First-principles data

DFT (r2SCAN) run on V5Ga2Si (space group I4/mcm) finished: bulk elastic modulus = 145 GPa
HISS run on Ga4AlP2Sb3 (space group R3m), in the Ga4AlP2As3 lattice finished: theoretical energy gap = 0.8 eV
DFT (r2SCAN) run on LiSr2Fe2N3 (space group C2/c) finished: 11 component of the elastic stiffness tensor in Voigt notation = 120 GPa, 12 component of the elastic stiffness tensor in Voigt notation = 44.3 GPa, 13 component of the elastic stiffness tensor in Voigt notation = 61.2 GPa, 22 component of the elastic stiffness tensor in Voigt notation = 172 GPa, 23 component of the elastic stiffness tensor in Voigt notation = 45.9 GPa, 33 component of the elastic stiffness tensor in Voigt notation = 116 GPa
hybrid DFT (HSE06) run on Ba3SiI2 (space group Fddd), (001) facet, terminated by half a plane of Ba over I, from the bulk band edges finished: CBM depth below vacuum = 1.8 eV